monoclinic Sc2Ti2O7 (scandium titanium oxide) in #15, element: O | BSE on r2SCAN | E_CBM − E_peak for the first O K-edge XANES peak (BSE): 0.8 eV | linear dichroism at the O 1s absorption edge: 1.43 Mb